DFT results

compound  symmetry  system  method  remark  result  experiment
La2GeS5  P21/c  -  r²SCAN+rVV10  -  energy above the convex hull 64 meV per atom; atomisation energy per atom 5.21 eV/atom; ρ_calc 4.14 g/cc  density 4.55 g/cm³ (monoclinic, La2GeS5 type, X-ray density)
Mg2HgZn3S6  P3m1  -  N12-SX  -  calculated minimum vertical band gap 2.178 eV  -
Tl2Ca(CN2)2  P-3m1  -  r²SCAN+rVV10  -  exfoliation energy 19.2 meV Å⁻²; non-dispersion part of the exfoliation energy 5.9 meV Å⁻²  -
CsNdS2  R-3m  at 300 K  r²SCAN+rVV10  -  phonon frequency below which 50% of the heat is carried 49 1/cm; phonon frequency below which 90% of the heat is carried 110 1/cm  -
MgIn6Ga8  R-3  -  DFT (r2SCAN)  -  atomic volume 21.7 Å³ per atom  -
Ba2Mn(BO3)2  R-3m  -  r²SCAN+U and HSE06  -  wavenumber of the most intense infrared band 1216 1/cm; intensity of the strongest IR band 5385 km/mol; total intensity of the IR-active modes 8416 km/mol; maximum polar-mode LO frequency ωLO 1331 1/cm  -
Sc2SiGeO7  Imma  -  LAK  doubtful: it includes the strain energy of another functional's geometry  E_mix (ref. Sc2Si2O7 and Sc2Ge2O7, both Fd-3m) 1.944 meV per atom  -
Y2Ni3  Immm  -  DFT (r2SCAN)  -  dNN(Ni–Ni) 2.44 Å; NN Y–Ni separation 2.80 Å  -
Hf2V3Mo  R-3m  -  DFT (r2SCAN)  -  optical dielectric constant (real part, 633 nm) 6.9; imaginary relative permittivity (2nk) at 633 nm 36  -
CaAgCoCl5  C2/c  -  r²SCAN+U+rVV10  -  principal EFG component Vzz at the Ag site 8.64 ×10²¹ V/m²; quadrupole asymmetry parameter for silver 0.79; principal EFG component Vzz at the Ca site 1.97 ×10²¹ V/m²; quadrupole asymmetry parameter for calcium 0.73; modulus of the calcium nuclear quadrupole coupling e²Qq/h 1.95 MHz; highest Ca NQR frequency 0.393 MHz  -
Na2MnHf2Te6  C2/m  -  r²SCAN+rVV10  -  largest sphere-integrated spin magnetic moment 4.45 μB  -
ordered Cd0.5Zn0.5Sb2  P212121  temperature: 600, bands: hse06, carriers: electrons, doping: 19  r²SCAN's bands fitted to HSE06's (with spin-orbit coupling)  -  HSE06+SOC band gap of the bands used 1.10 eV  -
Y6Sb2TeSe3  C2/m  -  r²SCAN+rVV10  -  unscreened Drude plasma frequency ħω_p 3.31 eV; minimum unscreened plasma energy over polarizations 2.83 eV; energy of the lowest-lying plasmon 15.67 eV; solar absorptance of an opaque sample 54 %; fraction of daylight transmitted by a 10-nm-thick film 59 %; spectral width of the indefinite-permittivity range 0.00 eV  -
Cd3Te2S  P3m1  -  r²SCAN+rVV10  -  energy above the convex hull 45 meV per atom; atomisation energy per atom 2.57 eV/atom; ρ_calc 5.54 g/cc; spin-orbit-corrected formation energy per atom -0.556 eV/atom  -
LiCuMg2O4  C2/c  -  DFT (r2SCAN)  -  energy spacing of the two uppermost valence bands 0.16 eV  -
Pt6Si5  P21/m  (001) facet  DFT (r2SCAN)  -  surface energy σ 1.56 J/m^2  -